formula; space group; method; result
Zr3Ni7P4; C2/m, No. 12; r2SCAN; formation energy from the elements -0.97 eV per atom
ZnGaAlSeTe3; P1, No. 1; SevenNet-l3i5 (machine-learned potential); lowest zone-centre optic mode frequency (negative when imaginary) 63.98 cm^-1